First-principles data

SevenNet-l3i5 (machine-learned potential) gives ordered Zn0.5Cd0.25Hg0.25S0.75Se0.25 (space group Pm) a cell volume per atom of 24 Å3/atom.
r2SCAN+rVV10 gives C12H40As2Mn3N8S8 (space group P-1) a formation energy of -0.3 eV atom⁻¹.
r2SCAN+rVV10 with HSE06 band edges predicts that a carbon atom occupying a nitrogen lattice site in h-boron nitride (at the chemical potential limit most favorable to the defect) (remark: further charges may be stable; The perfect crystal gains by a distortion that a defect or a carrier set off in another calculation, so it is probably unstable at 0 K, and these numbers are for the undistorted form) has a midgap formation energy of 1.81 eV.
r2SCAN gives GaMg2Rh (space group P63/mmc) a product of resistivity and electron mean free path along the least favourable axis of 15.6 ×10⁻¹⁶ Ω m².
r2SCAN predicts that La3Sc2Sn3 (space group P63/mcm) has a formation energy of -0.8 eV atom⁻¹.
HSE06 gives a silicon atom occupying a hafnium lattice site neighboring a silicon atom occupying a hafnium lattice site in ordered Hf0.5Zr0.5O2 (space group Pc) (atomically ordered alloy) a metastable (1−/0) charge transition level above the VBM of 5.21 eV and a metastable (1−/0) charge transition level below the CBM of 0.38 eV.
r2SCAN+rVV10 gives GdH2IO2 (space group P21/m) an E_exf per unit area of 27.6 meV Å⁻², an E_exf of 56 meV per atom, an interlayer binding energy without relaxation of the isolated layer of 34.3 meV Å⁻² and a monolayer ionization potential of 6.08 eV.
r2SCAN predicts that B6EuFe2 (space group Immm) has a net magnetization of 0.0 μ_B/atom.
r2SCAN gives MnTi (space group Pm-3m) a bulk elastic modulus of 85 GPa.
HSE06 gives Ba2CrMnO6 (space group C2/m) a calculated smallest direct band-gap energy E_g,dir of 2.49 eV.
r2SCAN predicts that Ag2GeS2Se2Sr (space group C2) has a m_e* of 0.27 mₑ.
r2SCAN+rVV10 with HSE06 band edges gives InP(110) on a Cu2CdGeTe4(001) substrate a valence band offset of InP with respect to Cu2CdGeTe4 of -0.89 eV and a conduction band offset of InP with respect to Cu2CdGeTe4 of -0.03 eV.